First-principles data

1. rhombohedral Cu3VZr2 (space group R-3m): DFT-r2SCAN bulk modulus K 115 GPa
2. monoclinic CdSO4·H2O (space group P21/c): DFT-r2SCAN minimum hydrogen–oxygen bond distance d_min 0.99 Å, minimum sulfur–oxygen bond distance d_min 1.46 Å, minimum cadmium–oxygen bond distance d_min 2.26 Å
3. Mn2CoSn3 (space group Cmmm): DFT-HSE06 near-Fermi-level density of states (DOS, window half-width ≈ 0.2 eV) 0.362 states/eV per atom, degree of spin polarisation around E_F -4.94 %, max. atomic spin moment m_s 4.142 μB
4. rhombohedral SnRh2MgO6 (space group R3): DFT-r2SCAN ε_∞ 7.75, lattice contribution to the static dielectric constant 4.01, optical index n 2.78, birefringence magnitude 0.089, electronic zero-frequency reflectivity R(0) 0.222, high-frequency polarizability α_∞ 18.0 Å³ per formula unit
5. rhombohedral Al2In3As5 (space group R3m), under 4 GPa: GFN1-xTB (tight binding) mean atomic volume 23.4 Å³ per atom
6. triclinic ZrHf7O16 (space group P-1), Nb at the Hf position (Nb(Hf)), Wyck. 2i, x/a = 0.33, y/b = 0.09, z/c = 0.97: r2SCAN with HSE06 band edges (-/0) acceptor level above the valence band 4.23 eV
7. triclinic Ge4Se3S (space group P-1), Zr at the Ge position (Zr(Ge)), Wyck. 2i, x/a = 0.24, y/b = 0.62, z/c = 0.62: DD-RSH-CAM (remark: further charges may be stable) zero-phonon transition energy for electron capture by the q = +2 defect 0.87 eV, Franck-Condon shift d_FC for capture of an electron by a center of charge +2 0.21 eV, average phonon energy for electron capture in charge state +2 21 meV, lower bound to the Huang-Rhys S factor for electron capture at a centre in charge state +2 9.9, classical energy barrier to non-radiative electron capture by the defect in charge state +2 0.53 eV, PL band maximum ħω_max for radiative capture of a CBM electron in charge state +2 0.66 eV
8. cubic CuCo4Zr (space group F-43m): DFT-HSE06 near-Fermi-level density of states (DOS, window half-width ≈ 0.4 eV) 0.467 states/eV per atom, degree of spin polarisation around E_F -15.43 %, max. atomic spin moment m_s 1.960 μB
9. La2Al7 (space group C2/m), (10-1) surface: DFT-r2SCAN surface energy σ 0.98 J/m^2
10. monoclinic AuScSb2 (space group Cm): DFT-r2SCAN N(E_F) with SOC 0.35 per eV per atom
11. triclinic Cr2CoRbO8 (space group P-1): r2SCAN+U shifted to the HSE06 gap refractive index at 589 nm at 34° to the c axis 2.22, refractive index at 589 nm in a direction 8° from the a axis 2.28, n (λ = 589 nm, E at 34° to b) 2.33
12. monoclinic C9H4BrN3S2 (space group P21/c): r2SCAN+rVV10 per-atom electron population of the occupied C(2p) states 2.6, occupied C 2p band center relative to the valence band maximum -5.28 eV, per-atom electron population of the occupied H(1s) states 0.7, occupied H 1s band center relative to the valence band maximum -6.38 eV, per-atom electron population of the occupied N(2p) states 3.5, occupied N 2p band center relative to the valence band maximum -4.11 eV
13. Fm-3m PbS(110) on Pnma PrScO3(001): r2SCAN+rVV10 with HSE06 band edges (remark: 4f levels left out) valence band offset E_v(PbS) − E_v(PrScO3) 2.02 eV, conduction band offset E_c(PbS) − E_c(PrScO3) -3.60 eV
14. orthorhombic ZnBaSb2 (space group Pnma): r2SCAN+rVV10 ΔH_f -0.76 eV/atom
15. orthorhombic Ta3YC4 (space group Cmmm): DFT-r2SCAN minimum tantalum–carbon bond distance d_min 2.20 Å, minimum yttrium–carbon bond distance d_min 2.37 Å
16. trigonal Pb6Se5Te(10-10) surface (space group P-3m1), 11.3 Å thick: DFT-r2SCAN surface energy σ 0.39 J/m^2
17. MgHg2Zn3Se6 (space group P3m1): DFT-PBEsol G_H 18.83 GPa, Young's modulus (Voigt–Reuss–Hill average) 50.73 GPa, elastic modulus C11 79.53 GPa, elastic modulus C12 43.76 GPa, elastic modulus C13 37.75 GPa
18. Sc2MnAgC (space group P4/mmm), +0.75% shear strain between [001] and [110]: MACE-MPA-0 (machine-learned potential) E_strained − E_unstrained 0.128 meV atom⁻¹, shear stress 0.348 GPa
19. orthorhombic Al2Ca3N4 (space group Pnna): DFT-r2SCAN one-dimensional r.m.s. amplitude of vibration of calcium atoms at 0 K 0.049 Å, one-dimensional r.m.s. amplitude of vibration of aluminum atoms at 0 K 0.044 Å, one-dimensional r.m.s. amplitude of vibration of nitrogen atoms at 0 K 0.057 Å
20. tetragonal CdGeAs2(110) grown on orthorhombic BaMgF4(010): r2SCAN+rVV10 with HSE06 band edges valence band offset E_v(CdGeAs2) − E_v(BaMgF4) 5.51 eV, conduction band offset E_c(CdGeAs2) − E_c(BaMgF4) -3.50 eV
21. monoclinic C6H6S6 (space group P21/c): TASK directionally averaged hole effective mass (harmonic mean) 3.997 mₑ
22. Pb3Si2O7 (space group R-3c): DFT-r2SCAN minimum silicon–oxygen bond distance d_min 1.61 Å, minimum lead–oxygen bond distance d_min 2.20 Å
23. rhombohedral NbTaCr2C4(11-20) surface (space group R-3m), 6.1 Å thick: DFT-PBEsol magnetic moment 0.06 μ_B/atom
24. melilite-type Be2Pr2GeO7, temp. 600 K: DFT-r2SCAN κ_L ∥ a (within one 100 nm grain) 2.9 W/(m·K), b-axis lattice thermal conductivity of a single 100 nm grain 2.9 W/(m·K), intragranular κ_lat along the c axis (grain size 100 nm) 2.6 W/(m·K)
25. cubic CoMoTa2 (space group Fm-3m): DFT-r2SCAN DOS(E_F) 0.57 per eV per atom
26. tetragonal InHg2NaTe4 (space group I-4): DFT-r2SCAN ΔH_f -0.45 eV/atom
27. orthorhombic HAsO2 (space group Pna21): r2SCAN+rVV10 electron mass parallel to the c-axis 0.76 mₑ, electron mass parallel to the a-axis 2.8 mₑ, conduction-band effective mass along b 3.4 mₑ
28. monoclinic MnCe2Se4 (space group P21): DFT-HSE06 theoretical energy gap 2.09 eV
29. orthorhombic HgCdSeTe (space group Pmm2), +3% biaxial strain parallel to (010): DFT-PBEsol mean atomic volume 32.5 Å³ per atom
30. Si-I, defect pair of a substitutional As impurity and a F interstitial (As(Si)–F(i)): DFT-r2SCAN (0/2+) transition level above the valence band 0.01 eV
31. monoclinic Fe2VO7P (space group Cm): r2SCAN+U electron density-of-states effective mass 4.9 mₑ, N_C (300 K) 2.7e+20 cm^-3, E(next same-spin CB) − E(lowest CB) 0.25 eV, separation between the spin-up and spin-down conduction band minima 0.21 eV, effective hole mass 6.2 mₑ, valence band DOS mass 4.4 mₑ
32. rhombohedral Ti2CuS4(0001) surface, outermost layer half a plane of Ti, subsurface Cu and 3 S: DFT-r2SCAN average surface stress (f_xx + f_yy)/2 (positive in tension) -1.0 N/m